First-principles data

Formula  Space group  Functional  Magnetic moment [μB per formula unit]
NaBaB5O9  P21/c, No. 14  r2SCAN meta-GGA  0.00
Tl2GeBr6  Fm-3m, No. 225  rev-vdW-DF2  0.00
V5CAs3  P63/mcm, No. 193  r2SCAN meta-GGA  0.00
Y5AsP3  Cmcm  HSE06 hybrid DFT  0.00